{"formula": "RbLiBrCl", "sg": "Cmcm", "xc": "r2SCAN+rVV10", "conduction-band density-of-states effective mass [m_0]": 0.40, "effective density of states in the conduction band at 300 K [per cm³]": 6.3e+18, "gap to the next-higher conduction band [eV]": 1.47, "effective mass of a hole (m*_h) [m_0]": 2.2, "hole density-of-states effective mass [m_0]": 2.2, "VB effective density of states at 300 K [per cm³]": 8.4e+19}
{"formula": "Li3PdIn2O6", "sg": "C2/m", "xc": "DFT-r2SCAN", "conduction-band density-of-states effective mass [m_0]": 3.0, "effective density of states in the conduction band at 300 K [per cm³]": 1.3e+20, "energy difference from the first conduction band to the next with the same spin [eV]": 0.42, "effective mass of a hole (m*_h) [m_0]": 5.9, "hole density-of-states effective mass [m_0]": 5.5, "VB effective density of states at 300 K [per cm³]": 3.2e+20}
{"formula": "cubic KCdF3", "sg": "Pm-3m", "xc": "DFT-r2SCAN", "conduction-band density-of-states effective mass [m_0]": 0.47, "effective density of states in the conduction band at 300 K [per cm³]": 8.1e+18, "gap to the next-higher conduction band [eV]": 4.95, "effective mass of a hole (m*_h) [m_0]": 1.0, "hole density-of-states effective mass [m_0]": 6.9, "VB effective density of states at 300 K [per cm³]": 4.6e+20}
{"formula": "CoMn2O4", "sg": "P41", "xc": "r2SCAN+U", "conduction-band density-of-states effective mass [m_0]": 1.1, "effective density of states in the conduction band at 300 K [per cm³]": 3e+19, "energy difference from the first conduction band to the next with the same spin [eV]": 0.05, "energy distance to the bottom of the conduction band of opposite spin [eV]": 1.23, "effective mass of a hole (m*_h) [m_0]": 3.3, "hole density-of-states effective mass [m_0]": 3.4}
{"formula": "Sr3AlAs3", "sg": "Cmce", "xc": "r2SCAN+rVV10", "conduction-band density-of-states effective mass [m_0]": 0.57, "effective density of states in the conduction band at 300 K [per cm³]": 1.1e+19, "gap to the next-higher conduction band [eV]": 0.37, "effective mass of a hole (m*_h) [m_0]": 1.1, "hole density-of-states effective mass [m_0]": 1.3, "VB effective density of states at 300 K [per cm³]": 3.7e+19}
{"formula": "SrAcGaS4", "sg": "P21/m", "xc": "r2SCAN+rVV10", "conduction-band density-of-states effective mass [m_0]": 0.62, "effective density of states in the conduction band at 300 K [per cm³]": 1.2e+19, "gap to the next-higher conduction band [eV]": 1.03, "effective mass of a hole (m*_h) [m_0]": 0.65, "hole density-of-states effective mass [m_0]": 1.5, "VB effective density of states at 300 K [per cm³]": 4.5e+19}
{"formula": "NaLiY2Cl8", "sg": "Cmmm", "xc": "r2SCAN+rVV10", "conduction-band density-of-states effective mass [m_0]": 2.8, "effective density of states in the conduction band at 300 K [per cm³]": 1.2e+20, "gap to the next-higher conduction band [eV]": 0.72, "effective mass of a hole (m*_h) [m_0]": 2.3, "hole density-of-states effective mass [m_0]": 2.1, "VB effective density of states at 300 K [per cm³]": 7.9e+19}
{"formula": "C10H7N3S2", "sg": "P21/m", "xc": "r2SCAN+rVV10", "conduction-band density-of-states effective mass [m_0]": 3.2, "effective density of states in the conduction band at 300 K [per cm³]": 1.4e+20, "gap to the next-higher conduction band [eV]": 0.01, "effective mass of a hole (m*_h) [m_0]": 9.7, "hole density-of-states effective mass [m_0]": 7.5, "VB effective density of states at 300 K [per cm³]": 5.1e+20}
{"formula": "Ru(NH3)2(NO)Cl3", "sg": "P21/c", "xc": "r2SCAN+rVV10", "conduction-band density-of-states effective mass [m_0]": 6.0, "effective density of states in the conduction band at 300 K [per cm³]": 3.6e+20, "gap to the next-higher conduction band [eV]": 0.00, "effective mass of a hole (m*_h) [m_0]": 12, "hole density-of-states effective mass [m_0]": 11, "VB effective density of states at 300 K [per cm³]": 8.7e+20}
{"formula": "Cs4Pm3TmS8", "sg": "R-3m", "xc": "r2SCAN+rVV10", "conduction-band density-of-states effective mass [m_0]": 0.98, "effective density of states in the conduction band at 300 K [per cm³]": 2.4e+19, "gap to the next-higher conduction band [eV]": 0.01, "effective mass of a hole (m*_h) [m_0]": 0.97, "hole density-of-states effective mass [m_0]": 1.9, "VB effective density of states at 300 K [per cm³]": 6.6e+19}
{"formula": "AgAsS2O8", "sg": "R-3", "xc": "DFT-r2SCAN", "conduction-band density-of-states effective mass [m_0]": 0.79, "effective density of states in the conduction band at 300 K [per cm³]": 1.7e+19, "gap to the next-higher conduction band [eV]": 0.53, "effective mass of a hole (m*_h) [m_0]": 2.9, "hole density-of-states effective mass [m_0]": 9.5, "VB effective density of states at 300 K [per cm³]": 7.4e+20}
{"formula": "C15H11N3O3", "sg": "Cc", "xc": "r2SCAN+rVV10", "conduction-band density-of-states effective mass [m_0]": 12, "effective density of states in the conduction band at 300 K [per cm³]": 9.8e+20, "gap to the next-higher conduction band [eV]": 0.00, "effective mass of a hole (m*_h) [m_0]": 9.9, "hole density-of-states effective mass [m_0]": 8.6, "VB effective density of states at 300 K [per cm³]": 6.3e+20}
{"formula": "Gd2HfO5", "sg": "C2/c", "xc": "DFT-r2SCAN", "conduction-band density-of-states effective mass [m_0]": 1.9, "effective density of states in the conduction band at 300 K [per cm³]": 6.6e+19, "energy difference from the first conduction band to the next with the same spin [eV]": 0.12, "effective mass of a hole (m*_h) [m_0]": 2.6, "hole density-of-states effective mass [m_0]": 4.5, "VB effective density of states at 300 K [per cm³]": 2.4e+20}
{"formula": "K2Er2HfSe6", "sg": "C2/m", "xc": "r2SCAN+rVV10", "conduction-band density-of-states effective mass [m_0]": 1.0, "effective density of states in the conduction band at 300 K [per cm³]": 2.7e+19, "gap to the next-higher conduction band [eV]": 0.33, "effective mass of a hole (m*_h) [m_0]": 0.63, "hole density-of-states effective mass [m_0]": 1.3, "VB effective density of states at 300 K [per cm³]": 3.6e+19}
{"formula": "EuAg2SnS4", "sg": "I222", "xc": "DFT-r2SCAN", "conduction-band density-of-states effective mass [m_0]": 0.31, "effective density of states in the conduction band at 300 K [per cm³]": 4.4e+18, "energy difference from the first conduction band to the next with the same spin [eV]": 0.55, "hole density-of-states effective mass [m_0]": 40, "VB effective density of states at 300 K [per cm³]": 6.3e+21, "energy separation to the next valence band of the same spin [eV]": 0.00}
{"formula": "Eu2Sn2O7", "sg": "Fd-3m", "xc": "DFT-r2SCAN", "conduction-band density-of-states effective mass [m_0]": 3.5, "effective density of states in the conduction band at 300 K [per cm³]": 1.6e+20, "energy difference from the first conduction band to the next with the same spin [eV]": 0.05, "energy distance to the bottom of the conduction band of opposite spin [eV]": 2.90, "effective mass of a hole (m*_h) [m_0]": 17, "hole density-of-states effective mass [m_0]": 17}